C4 Hf1 Zr3 (space group I4/mmm) by SG4 -> cell volume V 201.2 Å³, number of formula units Z 2
Hf3MnFe8 (space group R3m) by DFT (r2SCAN) -> conventional cell volume (hexagonal axes, Z = 3) 504.7 Å³
theta-alumina by DFT (PBEsol) -> volume of the unit cell (20 atoms) 189.4 Å³, volume per atom 9.472 Å³
Li1 Na1 Se1 (space group Pnma) by r2SCAN+rVV10 -> volume of the conventional unit cell (Z = 4) 230.6 Å³
Cd1 Ge1 Li2 S4 (space group Pmn2_1) by hybrid DFT (HSE06) -> volume of the unit cell (Z = 2) 341.4 Å³, volume per atom 21.34 Å³
Hf1 Nb2 P1 (space group Cmcm) by MACE-MPA-0 (machine-learned potential) -> unit-cell volume (16 atoms) 276.0 Å³
Cl5 Rb2 S1 Ta1 (space group I4mm) by DFT (PBEsol) -> unit cell volume 500.7 Å³, number of atoms in the cell 18
As1 Mg1 Rb1 (space group P4/nmm) by DFT (r2SCAN) -> unit cell volume 171.9 Å³, number of atoms in the cell 6
Ag1 Mg7 (space group I4/mmm) by DFT (r2SCAN) -> conventional cell volume (16 atoms) 340.5 Å³
Hf1 Mn1 Si1 (space group Cmcm) by MACE-MPA-0 (machine-learned potential) -> cell volume V (Z = 4) 181.2 Å³, volume per atom 15.10 Å³
Ir1 Sb1 Se1 (space group P2_1/c) by PET-MAD-S 1.6 (machine-learned potential) -> cell volume (Z = 4) 251.8 Å³, volume per atom 20.98 Å³
Cd2 Cu1 Ga1 S1 Te3 (space group Cm) by PET-OMat-S (machine-learned potential) -> unit-cell volume 470.4 Å³, number of atoms in the cell 16
In1 N2 Sc1 (space group P-4m2) by DFT (PBEsol) -> unit-cell volume 59.36 Å³, number of formula units Z 1
Ba4 O12 Ti3 Zr1 (space group Im-3m) by r2SCAN+D3(BJ)-ATM -> cell volume V (40 atoms) 526.8 Å³
N3 Y1 Zn3 (space group P6_3/mmc) by DFT (r2SCAN) -> volume of the conventional unit cell 172.3 Å³, number of atoms in the cell 14
Al1 Ge2 Mn2 (space group P2_1/m) by DFT (r2SCAN) -> unit cell volume (10 atoms) 155.3 Å³
rubidium hydrosulfide (space group I4/m) by PET-OMat-S (machine-learned potential) -> volume of the unit cell 572.5 Å³, number of atoms in the cell 24
As1 I1 Ir1 (space group P-3m1) by r2SCAN+D4 -> unit-cell volume (Z = 2) 144.7 Å³
lithium peroxide (space group P-6m2) by r2SCAN50 -> unit cell volume 31.47 Å³, number of atoms in the cell 4
KAgZn3S2O2 (space group Cm) by hybrid DFT (HSE06) -> unit cell volume 310.3 Å³, number of formula units Z 2
Li2CuAlP2 (space group P-4m2) by r2SCAN+rVV10 -> unit-cell volume (6 atoms) 91.44 Å³
Cd1 Mg1 Se2 (space group P-3m1) by DFT (r2SCAN) -> volume of the conventional unit cell 263.4 Å³, number of formula units Z 3
RhRu2O6 (space group Pbcn) by DFT (r2SCAN) -> unit cell volume 372.6 Å³, number of formula units Z 4
yttrium oxychloride (space group Pmmn) by SevenNet-0+D3(BJ) (machine-learned potential) -> unit cell volume (Z = 2) 127.0 Å³, volume per atom 21.16 Å³
ZnPbP2 (space group I-42d) by DFT (PBEsol) -> unit cell volume (Z = 4) 375.9 Å³, volume per atom 23.49 Å³
S2 Sn1 Sr1 (space group P4/mmm) by DFT (r2SCAN) -> unit cell volume (Z = 1) 104.5 Å³
In3 Pt4 Rh2 Sn5 (space group Pm) by DFT (r2SCAN) -> unit cell volume 290.5 Å³, number of formula units Z 1, volume per atom 20.75 Å³
Hf2 Nb9 Tc1 (space group C2/m) by DFT (r2SCAN) -> unit cell volume 437.5 Å³, number of formula units Z 2
Ni1 Pd3 (space group P4/nmm) by DFT (PBEsol) -> cell volume (8 atoms) 108.4 Å³, volume per atom 13.55 Å³
Ag1 Al1 Hg2 Te4 (space group I-42m) by r2SCAN+rVV10 -> unit cell volume (Z = 2) 518.6 Å³
Zn2SSe (space group Pmn21) by Stillinger-Weber (force field) -> cell volume (8 atoms) 171.3 Å³, volume per atom 21.41 Å³
H2 Mg2 O5 Si1 (space group Imm2) by PBE+D3(BJ) -> unit-cell volume 465.4 Å³, number of atoms in the cell 40